Simulation summary

With HSE06, we obtain for MgSc2Au [#123] a wavenumber of the lowest-lying optical phonon at the Brillouin zone centre (negative if imaginary) of 98.74 1/cm. Calculations on Zr2PdAl3 [R-3m] (+1.5% uniaxial strain along [1-100]) with r2SCAN yield a wavenumber of the lowest-lying optical phonon at the Brillouin zone centre (negative if imaginary) of 117.4 1/cm. With r2SCAN, we obtain for Zn3HgSn8 [Pm-3m] a wavenumber of the lowest-lying optical phonon at the Brillouin zone centre (negative if imaginary) of 33.15 1/cm. With PBEsol, we obtain for LaTaN2O [#46] a wavenumber of the lowest-lying optical phonon at the Brillouin zone centre (negative if imaginary) of 24.96 1/cm, an average ε_∞ of 10.46 and an orientationally averaged refractive index in the long-wavelength limit of 3.234. Calculations on SrAgSi3 [#107] with PET-MAD-S 1.6 (machine-learned potential) yield a wavenumber of the lowest-lying optical phonon at the Brillouin zone centre (negative if imaginary) of 95.93 1/cm. With HSE06, we obtain for HfZr2Pd [#123] a wavenumber of the lowest-lying optical phonon at the Brillouin zone centre (negative if imaginary) of 89.45 1/cm. With HSE06, we obtain for IrAgCu2 [#123] (at 10 GPa) a wavenumber of the lowest-lying optical phonon at the Brillouin zone centre (negative if imaginary) of 97.22 1/cm. Calculations on Mo8NbW [#2] (on the lattice of Mo8CrW) with PBEsol yield a wavenumber of the lowest-lying optical phonon at the Brillouin zone centre (negative if imaginary) of 153.4 1/cm. With MACE-MPA-0 (machine-learned potential), we obtain for BaRuP [#129] a wavenumber of the lowest-lying optical phonon at the Brillouin zone centre (negative if imaginary) of 56.35 1/cm. With PBEsol, we obtain for Ba2La2Ag2SeS5 [#8] a wavenumber of the lowest-lying optical phonon at the Brillouin zone centre (negative if imaginary) of 20.82 1/cm. With PET-MAD-S 1.6 (machine-learned potential), we obtain for HgCd3S2Se2 [#160] a wavenumber of the lowest-lying optical phonon at the Brillouin zone centre (negative if imaginary) of -65.87 1/cm. Calculations on MgZnTe2 [#26] (-1.2% biaxial strain in the (100) plane) with r2SCAN yield a wavenumber of the lowest-lying optical phonon at the Brillouin zone centre (negative if imaginary) of 39.01 1/cm, an average ε_∞ of 6.174 and an orientationally averaged refractive index in the long-wavelength limit of 2.485.